Computed values

r²SCAN run on MoZr₅N₆ (space group C2/m, no. 12) finished: shear modulus = 143 GPa, Young's modulus = 366 GPa, Poisson ratio = 0.27, density = 7.51 g/cm³, hydrostatic bulk modulus = 270 GPa, universal anisotropy index = 0.66
r²SCAN run on Zn₂TaTi (space group P4/mmm, no. 123) finished: shear modulus = 78.1 GPa, Young's modulus = 198 GPa, Poisson ratio = 0.27, density = 9.61 g/cm³, hydrostatic bulk modulus = 142 GPa, universal anisotropy index = 1.2
r²SCAN run on HfV26 (space group Im-3m) finished: shear modulus = 56 GPa, Young's modulus = 149 GPa
r²SCAN run on MgCa₄ (space group C2/m, no. 12) finished: shear modulus = 7.5 GPa, Young's modulus = 20.0 GPa, Poisson ratio = 0.33, density = 1.58 g/cm³, hydrostatic bulk modulus = 20.2 GPa, universal anisotropy index = 19
r²SCAN run on NbK₂F₇ (space group P2₁/c, no. 14) finished: shear modulus = 13.8 GPa, Young's modulus = 35.5 GPa, Poisson ratio = 0.29, density = 3.25 g/cm³, hydrostatic bulk modulus = 27.5 GPa, universal anisotropy index = 0.30 [experimental value: density 3.21 g/cm³ (monoclinic)]
r²SCAN run on SnCoMn₂ (space group Imm2, no. 44) finished: shear modulus = 42.3 GPa, Young's modulus = 111 GPa, Poisson ratio = 0.32, density = 7.91 g/cm³, hydrostatic bulk modulus = 101 GPa, universal anisotropy index = 5.3
r2SCAN+rVV10 run on C₉H₉Cl₃ (space group P1̄, no. 2) finished: shear modulus = 5.2 GPa, Young's modulus = 13.7 GPa, Poisson ratio = 0.33, density = 1.68 g/cm³, hydrostatic bulk modulus = 12.6 GPa, universal anisotropy index = 18
r²SCAN run on AgCrHfS4 (space group Imma) finished: shear modulus = 27.9 GPa, Young's modulus = 75.2 GPa, Poisson ratio = 0.35, density = 5.43 g/cm³, hydrostatic bulk modulus = 81.2 GPa, universal anisotropy index = 0.59